| formula | space group | case | functional | remark | result | measured |
|---|---|---|---|---|---|---|
| BaCaMg4Sb4 | #67 | - | r2SCAN | - | computed Eg 0.62 eV | - |
| Au2Ba8Si | #8 | - | r2SCAN | - | electric field gradient (EFG) Vzz at silicon nuclei 1.25 ×10²¹ V/m²; Si quadrupolar asymmetry parameter ηQ 0.20 | - |
| AlO4P | #121 | - | r2SCAN | - | volumetric mass density 2.73 g/cm3; energy above the lowest-energy combination of other phases 352 meV atom⁻¹; cohesive energy 5.57 eV atom⁻¹ | AlO4P (berlinite, P3121): density = 2.56 g/cm³ |
| CaF12Sb2 | #5 | - | LDA | doubtful | harmonic mean of the directional hole effective masses 8.047 m0 | - |
| CoLaO3 | #62 | (001) surface, terminated by 2 O over O | r2SCAN | - | scalar surface stress ½ Tr f (positive if tensile) 0.6 N/m | - |
| CsRbSSe | #156 | - | r2SCAN+rVV10 | - | mean Bader effective charge QB of Cs 0.78 e; mean Bader effective charge QB of Rb 0.79 e; mean Bader effective charge QB of Se -0.68 e; mean Bader effective charge QB of S -0.89 e | - |
| CKNSe | #14 | - | r2SCAN + SOC | - | SOC-induced valence-band spin splitting 0.00 meV; valence-band linear Rashba/Dresselhaus spin-splitting coefficient 0.00 eV Å; spin splitting of the conduction band 0.00 meV; linear spin-splitting coefficient of the conduction band 0.00 eV Å | - |
| Ga2SSb2Te5 | - | nanosheet | PBEsol | - | mean nearest-neighbour (NN) spacing 2.755 angstrom; thickness t measured between outermost atomic centres 6.886 angstrom; a 4.017 angstrom; unit-cell parameter b 6.959 angstrom; average Ga-site bond length (6 nearest neighbors) 2.830 angstrom | - |
| FK3O4Se | #140 | - | r2SCAN | - | elastic stiffness constant C11 50.4 GPa; elastic stiffness constant C12 17.2 GPa; elastic stiffness constant C13 24.8 GPa; elastic stiffness constant C33 58.3 GPa; elastic stiffness constant C44 25.1 GPa; elastic stiffness constant C66 17.9 GPa | - |
| Be8BiPbSi8Zr9 | #156 | - | r2SCAN | - | net magnetic moment μ 0.00 Bohr magnetons per atom | - |
| Ga2MgZn2 | #139 | - | r2SCAN | - | imaginary part of the interband dielectric function at 3 eV 17; imaginary part of the interband dielectric function at 5 eV 2.9 | - |
| tetragonal BaCu2O2(100)/trigonal MgBe2N2(0001) interface | - | - | r2SCAN+rVV10 | - | work per unit area to separate the interface into two free surfaces 0.99 J/m²; shortest interatomic distance across the interface 1.66 angstrom; dipole-induced potential shift at the interface -0.88 eV | - |
| SeSi | #12 | - | HSE06 with spin-orbit coupling where it matters, over all directions | - | effective mass of electrons 0.37 m0 | - |
| Cu6GeIn | #187 | - | r2SCAN | - | real dielectric function ε1(633 nm) -15; imaginary relative permittivity (2nk) at 633 nm 16 | - |
| Be0.967V0.033Se | F-43m | random alloy | r2SCAN | - | mean absolute spin magnetic moment within V atomic spheres 2.32 μ_B | - |
| Br7Pb3Tl | #12 | - | r2SCAN+rVV10 | - | cell volume per atom 33.1 Å3/atom | - |
| Sr2Ga | C2/m | - | r2SCAN | - | mean Bader basin volume V_Bader of Sr 32.9 Å3; mean Bader basin volume V_Bader of Ga 52.8 Å3 | - |
| YCoRuGe2 | I-4m2 | (100) surface, 10.1 Å film | HSE06 | - | computed Eg 0.00 eV | - |
| AlCuPt2 | #123 | gold replacing copper (Au_{Cu}), 1 out of 8 | MVS | - | electronic density of states near the Fermi level (within about 0.4 eV) 0.210 states/eV per atom | - |
| AlCa2Rh | #160 | - | r2SCAN+rVV10 | - | 3d-projected local density of states at the Fermi level per eV per calcium atom 0.38; 4d-projected local density of states at the Fermi level per eV per rhodium atom 0.35; 3p-projected local density of states at the Fermi level per eV per aluminum atom 0.61 | - |
| NaAgCdGeO4 | I-4 | - | r2SCAN | - | volumetric mass density 5.386 g/cm3; mean nearest-neighbour (NN) spacing 1.953 angstrom; a 4.753 angstrom; c lattice constant 10.37 angstrom; average Ge-site bond length (4 nearest neighbors) 1.765 angstrom | - |
| S3Tl2Zr | #11 | - | HSE06 + SOC | - | relaxation-time-normalized electrical conductivity of the undoped crystal along its most conductive axis at 900 K 0.0040 ×10¹⁸ per Ω m s; σ/τ (no doping, second principal direction, T = 900 K) 0.0028 ×10¹⁸ per Ω m s; σ3/τ (undoped, 900 K) 0.0011 ×10¹⁸ per Ω m s | - |
| Fe2Co5Si | Pbam | (100) surface, 4.8 Å film | PBEsol | - | surface energy per unit area 2.83 J/m² | - |
| PSr2 | #166 | - | r2SCAN+rVV10 | - | 3p-projected electron count per P site in the occupied bands 5.0; EF-referenced center of mass of the occupied P 3p partial DOS -1.87 eV | - |